Simulation summary

Task: estimate the r²SCAN result for Zr2Co2NiPd [C2/m].
Answer: unit-cell volume 173.1 Å³ and number of atoms in the cell 12

Task: estimate the PBE+D3(BJ) result for VMoSe3Te [P3m1].
Answer: unit cell volume (Z = 2) 246.6 Å³